{"formula": "anatase TiO2", "case": "complex formed by aluminum on the titanium site and nitrogen on the oxygen site", "xc": "HSE06", "remark": "Al_Ti–N_O(+6) may not be converged", "metastable transition level above valence band (+6/+5) [eV]": 2.63, "metastable transition level below conduction band (+6/+5) [eV]": 1.02}
{"formula": "monoclinic ZrO2", "case": "complex formed by magnesium on the zirconium site and tantalum on the zirconium site", "xc": "r2SCAN", "remark": "the host may rearrange around Mg_Zr–Ta_Zr(+1)", "metastable transition level above valence band (+1/0) [eV]": 0.56}
{"formula": "monoclinic HfO2", "sg": "P21/c", "case": "Al on Hf's site next to Sc on Hf's site", "xc": "HSE06", "remark": "the host may rearrange around Al_Hf–Sc_Hf(0)", "metastable transition level above valence band (0/-1) [eV]": 1.90, "metastable transition level below conduction band (0/-1) [eV]": 3.78}
{"formula": "GaP", "case": "complex formed by magnesium on the gallium site and interstitial hydrogen", "xc": "HSE06", "metastable transition level above valence band (-1/-2) [eV]": 1.27, "metastable transition level below conduction band (-1/-2) [eV]": 0.97}
{"formula": "HfZrO4", "sg": "Pc, no. 7", "case": "complex formed by fluorine on the oxygen site and a missing hafnium atom, an ordered alloy", "xc": "r2SCAN", "remark": "the host may rearrange around F_O–v_Hf(0); F_O–v_Hf can rearrange into a lower defect", "metastable transition level above valence band (0/-1) [eV]": 0.97}
{"formula": "CdTe", "case": "complex formed by phosphorus on the tellurium site and a missing cadmium atom", "xc": "HSE06", "remark": "the host may rearrange around P_Te–v_Cd(+1); the host may rearrange around P_Te–v_Cd(0); P_Te–v_Cd can rearrange into a lower defect", "metastable transition level above valence band (+1/0) [eV]": 0.82, "metastable transition level below conduction band (+1/0) [eV]": 0.70}
{"formula": "4H-SiC", "case": "complex formed by a carbon-on-silicon antisite defect and interstitial fluorine", "xc": "HSE06", "remark": "the host may rearrange around C_Si–F_i(+1); the host may rearrange around C_Si–F_i(0); C_Si–F_i can rearrange into a lower defect", "metastable transition level above valence band (+1/0) [eV]": 1.87, "metastable transition level below conduction band (+1/0) [eV]": 1.27}
{"formula": "bixbyite In2O3", "sg": "Ia-3, no. 206", "case": "complex formed by carbon on the oxygen site and interstitial hydrogen", "xc": "PBE0", "remark": "C_O–H_i(+7) may not be converged", "metastable transition level above valence band (+7/+6) [eV]": 1.53}
{"formula": "wurtzite BeO", "case": "complex formed by boron on the beryllium site and a missing oxygen atom", "xc": "HSE06", "remark": "B_Be–v_O(-3) can rearrange into a lower defect; B_Be–v_O can rearrange into a lower defect", "metastable transition level above valence band (-2/-3) [eV]": 7.63, "metastable transition level below conduction band (-2/-3) [eV]": 1.95}
{"formula": "tetragonal HfSiO4", "sg": "I41/amd, no. 141", "case": "complex formed by titanium on the hafnium site and a missing silicon atom", "xc": "PBE0", "remark": "Ti_Hf–v_Si(0) can rearrange into a lower defect; the host may rearrange around Ti_Hf–v_Si(0); Ti_Hf–v_Si can rearrange into a lower defect", "metastable transition level above valence band (0/-1) [eV]": 2.32}
{"formula": "hexagonal La2O3", "sg": "P-3m1", "case": "Si on La's site next to Sr on La's site", "xc": "HSE06", "metastable transition level above valence band (-1/-2) [eV]": 3.71, "metastable transition level below conduction band (-1/-2) [eV]": 1.60}